Computed values

La<sub>2</sub>CoSnO<sub>6</sub> [#14] by r2SCAN+U+rVV10 => net magnetic moment 0.00 μB per formula unit
MgGaB<sub>6</sub> [#64] by r2SCAN+rVV10 => net magnetic moment 0.00 μB per formula unit
TaV2S6 [P21/m] by r2SCAN+rVV10 => net magnetic moment 3.00 μB per formula unit
P<sub>2</sub>O<sub>5</sub> [#150] by DFT (r2SCAN) => net magnetic moment 0.00 μB per formula unit